Q: What does r2SCAN with spin–orbit coupling give for free holes in ordered CdTe₀.₈S₀.₂ (R3m, no. 160) (remark: The undoped crystal's own electrons and holes change the coefficient by 10 μV/K or more up to 10¹⁸ per cm³ at 600 K and up to 10¹⁹ at 900 K, and the second set's often at heavier doping and lower temperature too. Those values hang on the gap, and on giving electrons and holes the same relaxation time. r2SCAN usually makes a gap too narrow. HSE06 gives these bands a gap of 0.84 eV)?
A: The maximum S²σ/τ at 600 K is 10 ×10¹⁰ W/(m K² s) and the maximum S²σ/τ at 900 K is 20 ×10¹⁰ W/(m K² s).

Task: estimate the r2SCAN result for the hafnium aluminum nitride Hf₆Al₆N (Fd-3m, no. 227).
Answer: density of states at the Fermi energy including spin-orbit interaction 0.48 per eV per atom and cohesive energy with SOC 5.51 eV atom⁻¹

Task: estimate the optPBE-vdW result for O substituting for C in Sc2C (P-3m1) (1 in 9).
Answer: D(E) averaged from about 0.4 eV below to about 0.4 eV above E_F 0.880 states/eV per atom

Q: What does r2SCAN give for the Y-Ag-In compound Y₂AgIn (P4/mmm, no. 123) (remark: metallic, and in good metals electrons carry most of the heat)?
A: The K/G is 2.10, the longitudinal sound velocity is 4.08 km/s, the shear wave velocity is 2.20 km/s, the average sound velocity is 2.46 km/s, the Debye temp. is 250 K and the lower limit of lattice thermal conductivity is 0.55 W/m-K.

Task: estimate the HSE06 result for Au₂TeO₆ (P2₁/c, no. 14).
Answer: calculated minimum direct band gap 1.60 eV

Q: What does r2SCAN give for the lanthanum rhodium platinum phosphide LaRhPtP₂ (P4/nmm, no. 129)?
A: The average volume per atom is 17.6 A^3/atom.

Task: estimate the HSE06 result for the Ta-Mn compound Ta₃Mn (P4/mmm, no. 123).
Answer: lowest q = 0 optical phonon frequency ν_opt (minus sign if imaginary) 113.2 cm^-1

Q: What does r2SCAN+rVV10 give for the rubidium protactinium sulfide RbPaS₃ (Pm-3m, no. 221) (remark: has imaginary modes; without LO-TO splitting)?
A: The top zone-centre optical mode is 291 cm^-1.

Task: estimate the r2SCAN result for the yttrium silver indium oxide Y₄AgInO (Cmcm, no. 63).
Answer: calculated band gap 0.00 eV

Task: estimate the r2SCAN+rVV10 result for SrCuSbSe₃ (P2₁/m, no. 11).
Answer: elastic modulus c46 -0.6 GPa

Task: estimate the r2SCAN result for the (1 1 0) face of vanadium telluride V₃Te₄ (C2/m, no. 12) (top layer Te, then V and Te).
Answer: outward displacement of the outermost Te atoms relative to the slab centre 0.09 Å

Task: estimate the r2SCAN result for Li₃Y(BO₃)₂ (P2₁/c, no. 14).
Answer: m*_h (∥ [10−1]) 2.2 m_e, hole effective mass along b 6.2 m_e and hole mass along an axis tilted 10° from [101] 9.2 m_e

Task: estimate the MACE-MPA-0+D3(BJ) (machine-learned potential) result for an isolated sheet of Mo₃S₂Se₄ (Cm, no. 8) (2 layers).
Answer: energy of cleavage 0.55 J/m^2

Task: estimate the r2SCAN result for the titanium manganese silicide Ti₂Mn₃Si (P6₃/mmc, no. 194) (remark: the magnetic order is undecided).
Answer: net spin moment 0.20 Bohr magnetons per atom

Task: estimate the r2SCAN+U result for the gallium vanadium oxide GaVO₃ (Cmcm, no. 63).
Answer: modulus of the vanadium nuclear quadrupole coupling e²Qq/h 5.73 MHz and maximum vanadium nuclear quadrupole resonance (NQR) frequency 1.13 MHz

Q: What does HSE06 give for Rb₂Zn₃SiP₄ (C222, no. 21)?
A: The calculated band gap is 1.40 eV.

Task: estimate the r2SCAN result for La3Ru2Ga7 (Cmmm).
Answer: absorption cross section per particle volume (C_abs/V) for a small sphere immersed in water, 400 to 700 nm 13 μm²/μm³ and absorption cross section per particle volume (C_abs/V) for a small sphere immersed in water, 700 to 1350 nm 5.3 μm²/μm³

Task: estimate the r2SCAN result for Asᵢ migration in 4H-SiC (q = +1, unpaired electrons: 2) (remark: If the spin changes on the way, to 0 unpaired electrons, the barrier in HSE06 could be as low as 3.06 eV; this method missed its lab check).
Answer: (0 0 1) in-plane migration barrier 3.22 eV

Q: What does PBEsol give for the Zr-Ga compound Zr₅Ga (Cmmm, no. 65)?
A: The average volume per atom is 20.7 A^3/atom.

Q: What does r2SCAN give for YIr2Si2 (P4/nmm)?
A: The electric field gradient V_zz at Y is 3.71 ×10²¹ V/m² and the EFG asymmetry parameter η at the Y site is 0.00.

Q: What does r2SCAN give for Gd2Be2GeO7 (P-421m)?
A: The heat capacity per unit mass at constant volume and 298 K is 0.399 J g⁻¹ K⁻¹.

Q: What does r2SCAN give for neutral V_{N} (site 4 of 4) in ordered Zr₀.₈₇₅Ti₀.₁₂₅N (P4/mmm, no. 123) (32-atom cell)?
A: The average outward relaxation of the first-neighbor shell around the defect is 0.018 Å and the maximum host-atom displacement is 0.027 Å.

Task: estimate the r2SCAN result for the scandium vanadium carbide Sc₃V₆C₈ (P31m, no. 157).
Answer: formation energy per atom -0.63 eV atom⁻¹

Task: estimate the r2SCAN+U result for the rubidium cobalt oxide Rb₃CoO₃ (P6₃/m, no. 176).
Answer: avg. spin mag. moment per Co (own + induced) 4 μB